## monoclinic CoO₄Os [C2/m, monoclinic]
PBE+U results
remark: other calculations of this phase find no net moment
total magnetic moment per formula unit: 2.6 μB

## monoclinic NbO₅P [C2/c, monoclinic]
r²SCAN results
total magnetic moment per formula unit: 0.00 μB

## triclinic Cu₂Li₅Ni₃O₁₀ [P1̄, triclinic]
r²SCAN results
total magnetic moment per formula unit: 0.00 μB

## tetragonal HfN₂Ta [P4/mmm, tetragonal]
r2SCAN+rVV10 results
total magnetic moment per formula unit: 0.00 μB